Computed values

PET-OMat-S (machine-learned potential) run on MnNi₂Al₃ intermetallic [No. 123] finished: volume of the unit cell (6 atoms) = 74.29 Å³, volume per atom = 12.38 Å³
hybrid DFT (HSE06) run on Zr6RuTe2 [P-62m] finished: volume of the unit cell = 192.4 Å³, number of atoms in the cell = 9
DFT (r2SCAN) run on Ti₂TaW intermetallic [No. 74] finished: volume of the unit cell (16 atoms) = 272.5 Å³
DFT (r2SCAN) run on NaCl-type LuSe finished: volume of the unit cell (8 atoms) = 176.1 Å³
rev-vdW-DF2 run on strontium silver indium germanide SrAgIn₂Ge [No. 107] finished: volume of the unit cell (10 atoms) = 250.2 Å³
GFN1-xTB (tight binding) run on hcp Ru [No. 194] finished: volume of the unit cell = 28.11 Å³, number of atoms in the cell = 2
rVV10 run on ZnBi₂B₂O₇ [No. 32] finished: volume of the unit cell (Z = 4) = 601.4 Å³
DFT (r2SCAN) run on silver aluminum telluride Ag₂Al₄Te₇ [No. 5] finished: volume of the unit cell (26 atoms) = 820.3 Å³
DFT (r2SCAN) run on IrCo2NiSi4 [Pm] finished: volume of the unit cell (Z = 1) = 98.43 Å³, volume per atom = 12.30 Å³
PBE+D3(BJ) run on 4H-SnS₂ finished: volume of the unit cell = 135.5 Å³, number of formula units Z = 2
r2SCAN+U run on MnFeB₂O₆ [No. 2] finished: volume of the unit cell (Z = 1) = 90.30 Å³
PET-OMat-S (machine-learned potential) run on Al₃Cu₂CoHfScLi [No. 6] finished: volume of the unit cell = 139.4 Å³, number of atoms in the cell = 9